According to EAM (force field), Ti₂Al₃Pt₃ [R3̄m, No. 166] has a unit cell volume (hexagonal axes, 48 atoms) of 769.3 Å³ and a volume per atom of 16.03 Å³. At the SevenNet-0+D3(BJ) (machine-learned potential) level, Sb₂Se₃ [Pnma, No. 62] shows a unit cell volume of 521.3 Å³, a number of formula units Z of 4 and a volume per atom of 26.06 Å³. According to r2SCAN, Y₂Nb₃Si₄ [Pnma, No. 62] has a unit cell volume of 651.6 Å³ and a number of formula units Z of 4. At the SevenNet-0 (machine-learned potential) level, NiTi₂ [Fm3̄m, No. 225] shows a unit cell volume of 200.5 Å³ and a number of formula units Z of 4. According to r2SCAN, K₄ZnAs₂ [C222₁, No. 20] has a unit cell volume (28 atoms) of 936.8 Å³. At the PBEsol level, BaCuTe₂ [I4̄m2, No. 119] shows a unit cell volume of 231.9 Å³, a number of formula units Z of 2 and a volume per atom of 28.99 Å³. According to r2SCAN, Sr₃CaNb₂O₉ [P3̄c1, No. 165] has a unit cell volume (30 atoms) of 415.2 Å³ and a volume per atom of 13.84 Å³. At the MACE-MPA-0 (machine-learned potential) level, hexagonal VB₂ shows a unit cell volume (Z = 1) of 23.48 Å³ and a volume per atom of 7.827 Å³. According to r2SCAN, HfTaN [P-3m1] has a unit cell volume (6 atoms) of 85.80 Å³. At the r2SCAN level, Ba₂SrPd₂ [Immm, No. 71] shows a unit cell volume of 354.1 Å³, a number of atoms in the cell of 10 and a volume per atom of 35.41 Å³. According to GFN1-xTB (tight binding), Ag8Cd [I4/mmm] has a unit cell volume (Z = 2) of 337.8 Å³ and a volume per atom of 18.76 Å³. At the r2SCAN+rVV10 level, C₃H₇CdCl₂NO₂ [Pna2₁, No. 33] shows a unit cell volume (64 atoms) of 677.1 Å³.